Calculated properties

chalcopyrite BeSiP2 by GW (G0W0 from r2SCAN) => theoretical minimum direct energy gap 2.12 eV, quasiparticle residue at the top of the valence band 0.78, Z_CBM 0.80
trigonal SrCd2As2 (space group P-3m1, no. 164) by HSE06 => theoretical minimum direct energy gap 0.93 eV, theoretical E_g (with SOC) 0.83 eV
T′-Nd2CuO4 (space group I4/mmm), on the r2SCAN+U structure by LC-ωPBE (remark: 4f levels left out) => theoretical minimum direct energy gap 7.84 eV
orthorhombic bismuth zinc oxyborate (space group Pba2, no. 32), on the r2SCAN structure by HISS => theoretical minimum direct energy gap 4.52 eV
trigonal beryllium perrhenate (space group P-3m1, no. 164) by r2SCAN+rVV10 => theoretical minimum direct energy gap 4.18 eV, theoretical E_g (with SOC) 4.10 eV
orthorhombic ordered Ba0.5Sr0.5ZrO3 (space group Cmmm, no. 65) by HSE06 => theoretical minimum direct energy gap 4.97 eV
triclinic Mo13O33 (space group P1, no. 1) by r2SCAN+U => theoretical minimum direct energy gap 0.58 eV
antiperovskite Rb3AuO (space group Pm-3m) by HSE06 => theoretical minimum direct energy gap 1.08 eV, theoretical E_g (with SOC) 0.94 eV, theoretical minimum vertical band gap in the presence of SOC 1.03 eV
orthorhombic Mg2ZnO3 (space group Immm, no. 71) by HSE06 => theoretical minimum direct energy gap 5.38 eV
rhombohedral CaBi2PdO6 (space group R3, no. 146) by r2SCAN => theoretical minimum direct energy gap 1.54 eV, theoretical E_g (with SOC) 1.31 eV
Bi2O3 (space group Fdd2) by HSE06 => theoretical minimum direct energy gap 3.44 eV, theoretical E_g (with SOC) 2.52 eV, theoretical minimum vertical band gap in the presence of SOC 2.75 eV [experiment: Bi2O3 (α): band gap = 2.85 eV (indirect); Bi2O3 (β, tetragonal, P-421c): band gap = 2.58 eV]
monoclinic C10H12MnN2O6 (space group C2/c, no. 15) by HSE06 => theoretical minimum direct energy gap 5.00 eV